DFT results

- La3RhIn3Si2 [P31m], neutral silicon vacancy, 27 atoms/cell: r²SCAN electronic DOS in a window of about ±0.4 eV centered on the Fermi energy 0.482 states/eV per atom
- Fe5B2Si [I4/mcm]: GGA-PBEsol electronic DOS in a window of about ±0.4 eV centered on the Fermi energy 0.902 states/eV per atom, spin polarization ratio near the Fermi energy -40.45 %, maximum local spin moment 1.924 Bohr magnetons
- ZrCuSiP [P4/nmm]: optB88-vdW electronic DOS in a window of about ±0.4 eV centered on the Fermi energy 0.193 states/eV per atom
- NbV3O8 [Pm], neutral oxygen vacancy (site 8 of 8), 24 atoms/cell: HSE electronic DOS in a window of about ±0.4 eV centered on the Fermi energy 0.029 states/eV per atom, spin polarization ratio near the Fermi energy 98.94 %, net magnetic moment of the simulation cell (spin only) 8 Bohr magnetons, maximum local spin moment 1.470 Bohr magnetons
- ZrTaS2Te2 [P3m1], neutral tellurium vacancy (next to 3 Ta), 24 atoms/cell: r2SCAN+D3(BJ) electronic DOS in a window of about ±0.4 eV centered on the Fermi energy 0.354 states/eV per atom
- Co3Sn4 [C2/m], FM state: vdW-DF-C09 electronic DOS in a window of about ±0.4 eV centered on the Fermi energy 0.976 states/eV per atom, spin polarization ratio near the Fermi energy -18.41 %, maximum local spin moment 0.370 Bohr magnetons
- Ba2HfNbO6 [I4/mmm], fluorine replacing oxygen, 1 in every 18 substituted: HSE (remark: doubtful: the cell isn't fully relaxed) electronic DOS in a window of about ±0.4 eV centered on the Fermi energy 0.243 states/eV per atom
- PdZn5 [Amm2]: WC electronic DOS in a window of about ±0.4 eV centered on the Fermi energy 0.256 states/eV per atom
- Ti5Ge3 [P63/mcm], tungsten replacing titanium (8-fold site), 1 in every 20 substituted: r²SCAN electronic DOS in a window of about ±0.4 eV centered on the Fermi energy 0.678 states/eV per atom
- TiNb3W2Al2 [I4mm]: r²SCAN electronic DOS in a window of about ±0.4 eV centered on the Fermi energy 0.578 states/eV per atom, highest phonon frequency at q = 0 for the cell used in the calculation 336.8 cm⁻¹, energy of mixing ΔE_mix (reference states: Ti2WAl and Nb2WAl, both in space group P4/mmm) -19.34 meV/atom
- Ag3Te6BrCl2 [P1]: HSE electronic DOS in a window of about ±0.4 eV centered on the Fermi energy 0.199 states/eV per atom
- Pd5Au2Sb [C2/m]: LDA electronic DOS in a window of about ±0.4 eV centered on the Fermi energy 0.457 states/eV per atom
- TiNi5Cu2 [I4/mmm], neutral Ni vacancy (next to 8 Ni and 4 Ti), 32-atom cell: GGA-PBEsol electronic DOS in a window of about ±0.4 eV centered on the Fermi energy 0.849 states/eV per atom
- PtIn6 [P4/mmm], Co substituting for Pt, 1 in 4: r²SCAN electronic DOS in a window of about ±0.4 eV centered on the Fermi energy 0.480 states/eV per atom
- PdCd2Au [Fmmm]: TM electronic DOS in a window of about ±0.4 eV centered on the Fermi energy 0.345 states/eV per atom
- ordered Sn0.6Si0.4 [Cm]: r2SCAN+SOC electronic DOS in a window of about ±0.4 eV centered on the Fermi energy 0.123 states/eV per atom
- Ir2Ni [Pnma]: r²SCAN electronic DOS in a window of about ±0.4 eV centered on the Fermi energy 1.308 states/eV per atom
- WGe2 [I4/mmm], copper replacing germanium, 1 in every 18 substituted: LDA electronic DOS in a window of about ±0.4 eV centered on the Fermi energy 0.327 states/eV per atom
- α-CV2: LDA electronic DOS in a window of about ±0.4 eV centered on the Fermi energy 0.692 states/eV per atom
- NaCl-type InP, arsenic replacing phosphorus, 1 in every 27 substituted: GGA-PBEsol (remark: doubtful) electronic DOS in a window of about ±0.4 eV centered on the Fermi energy 0.407 states/eV per atom
- A15 V3Ga [Pm-3n]: MS-B86bl electronic DOS in a window of about ±0.4 eV centered on the Fermi energy 1.271 states/eV per atom, spin polarization ratio near the Fermi energy -13.93 %, maximum local spin moment 0.383 Bohr magnetons
- NbRu2Pt [P4/mmm]: HSE electronic DOS in a window of about ±0.4 eV centered on the Fermi energy 0.512 states/eV per atom
- Pt2NiAl3 [Fmmm]: GGA-PBEsol electronic DOS in a window of about ±0.4 eV centered on the Fermi energy 0.596 states/eV per atom, relative energy E_rel (reference: P-4m2 ordering) 29.32 meV/atom
- Mn2AlPd9 [P-3m1]: BEEF-vdW electronic DOS in a window of about ±0.4 eV centered on the Fermi energy 0.832 states/eV per atom, spin polarization ratio near the Fermi energy -3.64 %, maximum local spin moment 4.008 Bohr magnetons, energy of mixing ΔE_mix (reference states: MnPd3 and AlPd3, both in space group Pm-3m) 0.123 meV/atom
- ZrTiGe [I4/mmm]: GGA-PBEsol electronic DOS in a window of about ±0.4 eV centered on the Fermi energy 0.915 states/eV per atom, highest phonon frequency at q = 0 for the cell used in the calculation 322.6 cm⁻¹
- half-Heusler MgCuSb [F-43m]: r²SCAN electronic DOS in a window of about ±0.4 eV centered on the Fermi energy 0.097 states/eV per atom, Hill shear modulus 44.72 GPa, Young's modulus (Voigt–Reuss–Hill average) 112.0 GPa, c11 118.6 GPa, c12 53.68 GPa, c44 55.44 GPa
- LaRu [P63/mmc], neutral xenon interstitial, 32 atoms/cell: r²SCAN (remark: doubtful) electronic DOS in a window of about ±0.4 eV centered on the Fermi energy 0.601 states/eV per atom
- Cr3Si-type Nb3Pt: LDA electronic DOS in a window of about ±0.4 eV centered on the Fermi energy 1.067 states/eV per atom
- V2Sn3S2Se8 [P3m1]: r2SCAN+rVV10 electronic DOS in a window of about ±0.4 eV centered on the Fermi energy 0.360 states/eV per atom, spin polarization ratio near the Fermi energy 72.37 %, maximum local spin moment 1.516 Bohr magnetons
- Pd2Cu2Sn [C2/m], nickel replacing palladium, 1 in every 12 substituted: GGA-PBEsol electronic DOS in a window of about ±0.4 eV centered on the Fermi energy 0.394 states/eV per atom
- Ag9AuSn4 [P1], middle dopant–dopant configuration: HSE electronic DOS in a window of about ±0.4 eV centered on the Fermi energy 0.263 states/eV per atom
- La2Ni8PtSi [Immm]: r²SCAN electronic DOS in a window of about ±0.4 eV centered on the Fermi energy 0.788 states/eV per atom